Simulation summary

When BaRhZn2In (P4/mmm) is calculated with r2SCAN, the formation energy is -0.42 eV/atom.
When Cd(CH4N2S)2(SCN)2·2H2O (P-1) is calculated with r²SCAN+rVV10, the electron effective mass is 1.90 m_e.
When Ag5Li (Pmmm) is calculated with PBEsol, the lowest optical phonon at the zone centre (negative if imaginary) is 40.05 cm⁻¹.
When BaSrCaZn (P4mm) is calculated with r2SCAN, the cohesive energy is 1.92 eV/atom and the density is 3.38 g/cm³.
We ran r²SCAN+rVV10 with HSE06 band edges on a tellurium monovacancy (V_Te) in MgZnTeSe (R3m) (in the growth that favours it most) and found that its formation energy with Fermi level at valence band top (charge -4) is 12.54 eV.
When SnGeVO6 (P42nm) (at 300 K) is calculated with r²SCAN+U, the frequency below which heat is carried in 100 nm grains (50%) is 123 cm-1 and the frequency below which heat is carried in 100 nm grains (90%) is 289 cm-1.
We ran r2SCAN on La2RhIn (Cmcm) and found that its states at the Fermi level is 0.70 per eV per atom.
When rhombohedral PdCoO2 (01-12) on an orthorhombic KO (110) substrate is calculated with r²SCAN+rVV10 (remark: this method failed a lab check: work of separation), the work of separation is 1.12 J/m².
When Sr2PtCu3Sn4 (P-4m2) is calculated with r2SCAN, the volume is 22.4 Å³/atom.
We ran r²SCAN with HSE06's shift on 49.6HfO2–22.6Ta2O5–20.3Al2O3–7.5La2O3 glass (mol%) (remark: a learned potential made the glass) and found that its calculated Tauc gap is 4.976 eV and its refractive index at 633 nm is 2.015.
We ran HSEsol+SOC on ZrVSb (I4/mmm) and found that its calculated band gap is 0.00 eV.
We ran HSE06 on Ba2PbSnSe3S (Pm) (+1% uniaxial strain along [001]) and found that its calculated band gap is 1.80 eV.